Y3Sc4 (space group Immm)
functional: r²SCAN
states at the Fermi level: 1.09 per eV per atom

orthorhombic intermetallic YFeAl (space group Amm2, no. 38)
functional: r²SCAN
states at the Fermi level: 0.57 per eV per atom

rhombohedral Y8Si3Te3S (space group R-3m, no. 166)
functional: r²SCAN+rVV10
states at the Fermi level: 0.38 per eV per atom

orthorhombic intermetallic Ni6CuZn5 (space group Immm, no. 71)
functional: r²SCAN
states at the Fermi level: 0.28 per eV per atom

orthorhombic intermetallic NbVNi6 (space group Pmm2, no. 25)
functional: r²SCAN
states at the Fermi level: 0.76 per eV per atom